PBE run on Rb2CuTaSe4 [#70] finished: unit cell volume (64 atoms) = 2093 Å³, volume per atom = 32.71 Å³